DFT results

crystal; symmetry; case; functional; remark; result
MgCoFe4O8; R3m, no. 160; -; r2SCAN+U; -; "maximum phonon wavenumber 686 1/cm; highest long-wavelength LO phonon frequency ω_LO 680 1/cm; average phonon wavenumber 366 1/cm; Debye temp. (from avg. phonon frequency) 701 K; largest phonon band gap 0 1/cm; zero-point vibrational energy 68.0 meV atom⁻¹"
quartz-type germanium(IV) oxide; -; uniaxial strain ∥ [1-100]: -0.75%; GLLB-SC; doubtful; orientationally averaged effective hole mass (harmonic average) 5.290 m₀
Li3PaSe4; P2/c, no. 13; -; r2SCAN shifted to the HSE06 gap; -; "refractive index at 589 nm for light polarized along a 2.83; n (E ∥ b, λ = 589 nm) 2.95; n(589 nm, E ⊥ ab) 3.02"
MnFe6Ga; P-6m2, no. 187; -; DFT-r2SCAN; -; total magnetic moment per atom 1.3 μB per atom
PbZnCl4; I4_1/amd, no. 141; -; r2SCAN+rVV10; -; "in-plane electron effective mass m*_ab 0.92 m₀; electron effective mass m_e* along the c direction 2.6 m₀"
MgTe2(110) covered by SnSe2(0001); -; -; r2SCAN+rVV10; -; "interfacial work of separation 0.261 J/m²; shortest interfacial contact distance 2.81 Å; interface dipole Δ 0.441 eV"
rhombohedral LaAlO3(11-20) covered by TiSi2(021) [Cmcm]; -; -; r2SCAN+rVV10; this method failed a lab check: work of separation; interfacial work of separation 1.35 J/m²
ordered Ta0.7Nb0.3; P2_1/m, no. 11; -; DFT-r2SCAN; -; "tantalum 5d density of states at the Fermi energy per eV per tantalum atom 1.04; niobium 4d density of states at the Fermi energy per eV per niobium atom 1.08"
β-trisilicon tetranitride; P6_3/m, no. 176; Pt incorporated on the Si sublattice (Pt_Si); DD-RSH-CAM; -; PL band width W(300 K) for hole capture by the -2 state 0.64 eV
La2TaN3; C2/c; -; DFT-r2SCAN; -; "number of 2p electrons per nitrogen atom in filled states 4.0; normalized first moment of the occupied N 2p projected density of states about E_F -3.92 eV"
CuCoP2O7; P1, no. 1; -; r2SCAN+U; -; "shear elastic modulus 38.0 GPa; elastic modulus (E) 101 GPa; Poisson ratio (ν) 0.33; mass density 4.08 g/cm^3; bulk modulus of elasticity 68.4 GPa; universal anisotropic index 5.9"
Rb3NbO4; Imm2; -; DFT-r2SCAN; -; "softest optical mode frequency at q = 0 (negative if unstable) -79.36 1/cm; direction-averaged optical dielectric constant 2.572; mean long-wavelength refractive index 1.604"
Sr2YSbO6; Fm-3m, no. 225; -; DFT-r2SCAN; -; "energy above the convex hull 48 meV atom⁻¹; crystal binding energy relative to isolated atoms 5.63 eV per atom; mass density 5.58 g/cm^3; SOC-corrected formation energy -2.892 eV per atom"
TiAs4; Cmmm, no. 65; -; DFT-r2SCAN; -; electronic DOS in a window of about ±0.4 eV centered on the Fermi energy 0.421 states/eV per atom
SnPt3Te8; P-3m1; -; r2SCAN-L; doubtful: it includes the strain energy of another functional's geometry; formation enthalpy -0.3 eV per atom
LaMn2SiN; Cmcm, no. 63; uniaxial strain ∥ [100]: +0.75%; DFT-PBEsol; -; largest atomic spin magnetic moment 1.882 μ_B
Ti2TaC2N; P-3m1; (10-10) surface, 10.6 Å film; WC; -; calculated band gap 0.0 eV
ZrTiCu2Ge4; P4mm, no. 99; -; DFT-r2SCAN; -; "shear elastic modulus 77.0 GPa; elastic modulus (E) 192 GPa; Poisson ratio (ν) 0.25; mass density 7.37 g/cm^3; bulk modulus of elasticity 126 GPa; universal anisotropic index 0.26"
CaPd4CuGa2; R-3m; -; DFT-r2SCAN; -; "σ_abs/V for a small spherical nanoparticle in water at λ = 400–700 nm 27 μm²/μm³; σ_abs/V for a small spherical nanoparticle in water at λ = 700–1350 nm 6.0 μm²/μm³"
Co4RhPt; Cmcm; -; DFT-r2SCAN; -; formation enthalpy 0.0 eV per atom
LiAcPt2Sn2; P-3m1; -; DFT-r2SCAN; -; average volume per atom 22 Å3/atom
stibiocolumbite (NbSbO4); -; -; DFT-r2SCAN; -; "maximum thickness-shear-mode (TSM) coupling coefficient k² 31.6 %; maximum e_31,f of a clamped film 7.48 C/m²; maximum thin-film energy harvesting figure of merit 48.7 GPa"
Ba5In3Ga2Sn; P-6m2, no. 187; -; DFT-r2SCAN; -; formation enthalpy -0.6 eV per atom
Sc2Zr4Ti; R3m; -; DFT-r2SCAN; -; "magnetization 0.033 T; spin polarisation at the Fermi level -7 %"